First-principles data

formula, symmetry, functional, electron effective mass in the ab plane [m0], electron effective mass along c [m0]
Rb2Y2TeS3, "P3m1, no. 156", r2SCAN+rVV10, 0.53, 0.75
NaEuGdH6, P3, r2SCAN, 1.3, 0.59